DFT results

formula  symmetry  theory  hyperbolic bandwidth [eV]  mean ε2 over 800–2500 nm (interband only, no Drude term)
CaCu2Si  P63/mmc  r2SCAN  0.22  12